Calculated properties

Compound	Space group	Functional	Unit cell volume [Å³]	Number of formula units Z
TaNi2Al	Fm-3m	HSE06	208.9	4
La$_2$RhScZn$_2$	I4/mmm	PET-MAD-S 1.6 (machine-learned potential)	540.8	4